Calculated properties

| Crystal | Symmetry | System | Functional | Average Cd–Se nearest-neighbor distance [Å] | Average Cr–Se nearest-neighbor distance [Å] |
|---|---|---|---|---|---|
| Cd0.938Cr0.062Se | No. 186 | substitutionally disordered alloy | r²SCAN+rVV10 | 2.64 | 2.52 |